DFT results

Compound & Symmetry & Theory & Result \\
\hline
Ga$_{3}$CuRh$_{4}$La$_{2}$ & P$\bar{4}$m2 & DFT (r2SCAN) & unit cell volume (10 atoms) 185.1 Å³; volume per atom 18.51 Å³ \\
C14H14Cl2ZnN2O & P-1 & HSE06+D3 & unit-cell volume (68 atoms) 737.1 Å³ \\
InVO3 & Pnma & DFT (PBEsol) & unit-cell volume 213.0 Å³; number of atoms in the cell 20 \\
ZrTiSr$_{2}$O$_{6}$ & P4/mmm & SevenNet-l3i5 (machine-learned potential) & volume of the conventional unit cell 136.0 Å³; number of formula units Z 1 \\
BiInIr & F$\bar{4}$3m & PET-MAD-S 1.6 (machine-learned potential) & unit-cell volume (Z = 4) 277.5 Å³ \\
Al$_{3}$Mo$_{3}$Nb$_{2}$TaTi$_{3}$ & Cmm2 & DFT (r2SCAN) & unit-cell volume (Z = 2) 393.4 Å³ \\
MoSnGe$_{2}$ & Pmc2$_{1}$ & AM05 & unit cell volume 160.5 Å³; number of atoms in the cell 8 \\
CuCa$_{2}$ & Pnma & DFT (r2SCAN) & volume of the conventional unit cell 347.0 Å³; number of atoms in the cell 12 \\
Al$_{2}$PtCo & P3m1 & DFT (PBEsol) & cell volume 167.0 Å³; number of formula units Z 3; volume per atom 13.92 Å³ \\
AgCuNi$_{12}$Ir$_{2}$ & Cmmm & MACE-MPA-0 (machine-learned potential) & unit cell volume (32 atoms) 381.9 Å³ \\
In$_{4}$TeS & C2/m & DFT (r2SCAN) & unit cell volume 671.6 Å³; number of formula units Z 4; volume per atom 27.98 Å³ \\
Mg4HgS5 & R3m & PET-MAD-S 1.6 (machine-learned potential) & volume of the unit cell (hexagonal axes) 701.5 Å³; number of formula units Z 3 \\